Computed values

MnOs₃ [Pmmm] by DFT (r2SCAN) -> unit-cell volume (Z = 1) 55.04 Å³, volume per atom 13.76 Å³
ScInSe₂ [P-3m1] by SCAN -> unit-cell volume 103.7 Å³, number of formula units Z 1
HfZrGe₂Se₈ [C222] by DFT (PBEsol) -> unit-cell volume 651.6 Å³, number of formula units Z 2
InRh₃Te₂S₃ [P2₁2₁2₁] by r2SCAN+rVV10 -> unit-cell volume 668.5 Å³, number of formula units Z 4